Calculated properties

compound  space group  theory  atomic volume [Å³/atom]
KNa<sub>2</sub>BP<sub>2</sub>  C2/m, monoclinic  r2SCANh  25.5